First-principles data

Na3TaS4 (P-421c) by r2SCAN meta-GGA -> cell volume 370.4 Å³, number of atoms in the cell 16
InAl4N4As (I-4) by r2SCAN meta-GGA -> cell volume V (Z = 2) 265.1 Å³